## LiMn2O4 [Fd-3m]
r2SCAN results
volume of the unit cell (Z = 8): 524.7 Å³

## Ca4PtAu2Pb [No. 139]
r2SCAN results
unit cell volume (Z = 2): 386.1 Å³

## InSnTe2 [No. 123]
r2SCAN results
unit cell volume: 125.3 Å³
number of formula units Z: 1

## RbLaS2 [R3m]
rSCAN results
volume of the conventional unit cell (hexagonal axes, Z = 3): 371.4 Å³

## NiPtO3 [No. 148]
SevenNet-l3i5 (machine-learned potential) results
remark: not the ground state
unit cell volume (hexagonal axes, 30 atoms): 330.1 Å³
volume per atom: 11.00 Å³

## LiLaO2 [No. 62]
PBE results
unit-cell volume (Z = 4): 237.6 Å³
volume per atom: 14.85 Å³

## Ba2Sr2PBr5 [No. 71]
HSE06 results
remark: doubtful: two programs disagree under PBEsol
cell volume V (20 atoms): 732.4 Å³

## Mg4ZnS4Te [Imm2]
HSE06 results
volume of the unit cell: 480.3 Å³
number of formula units Z: 2

## K2CdSnS4 [No. 121]
r2SCAN results
unit cell volume: 411.7 Å³
number of atoms in the cell: 16

## CaMg2F6 [C2/m]
r2SCAN results
cell volume: 234.9 Å³
number of atoms in the cell: 18

## Ge2ScSbTe5 [No. 8]
MACE-MPA-0 (machine-learned potential) results
cell volume V: 564.3 Å³
number of formula units Z: 2

## Zr3BeB5 [No. 155]
r2SCAN results
conventional cell volume (hexagonal axes): 289.4 Å³
number of atoms in the cell: 27
volume per atom: 10.72 Å³

## Ti4Re2OsPd [No. 123]
r2SCAN results
unit cell volume: 238.9 Å³
number of atoms in the cell: 16

## CGe2Si5 [No. 156]
MACE-MPA-0 (machine-learned potential) results
cell volume V: 150.0 Å³
number of formula units Z: 1

## Sc3AuIn2 [No. 123]
SOGGA results
cell volume: 123.8 Å³
number of atoms in the cell: 6
volume per atom: 20.64 Å³

## Cs2LiYI6 [Fm-3m]
MACE-MPA-0 (machine-learned potential) results
volume of the unit cell: 1781 Å³
number of formula units Z: 4
volume per atom: 44.53 Å³

## Ca2AlTiO5 [No. 46]
r2SCAN results
volume of the conventional unit cell: 438.8 Å³
number of formula units Z: 4

## Sn2TiS2Se4 [No. 156]
rVV10 results
cell volume V (9 atoms): 221.5 Å³
volume per atom: 24.62 Å³

## VSiC2 [No. 186]
PBEsol results
volume of the conventional unit cell: 86.39 Å³
number of formula units Z: 2
volume per atom: 10.80 Å³

## CuGaSe2 [No. 31]
PET-MAD-S 1.6 (machine-learned potential) results
volume of the conventional unit cell: 176.6 Å³
number of atoms in the cell: 8

## BaAgCuBi2 [P4/nmm]
MS0 results
volume of the conventional unit cell (10 atoms): 265.9 Å³

## monoclinic KO3Cl [No. 11]
PBEsol results
conventional cell volume: 172.5 Å³
number of formula units Z: 2

## ScRhPdSb [No. 216]
r2SCAN results
unit cell volume: 273.3 Å³
number of atoms in the cell: 16

## Sn4ZnTe5 [No. 139]
PBEsol results
cell volume V (Z = 2): 589.5 Å³